AcAs2Li3 (space group #164) | DFT-PBEsol | lowest zone-center optical phonon frequency (negative if imaginary): 94.17 1/cm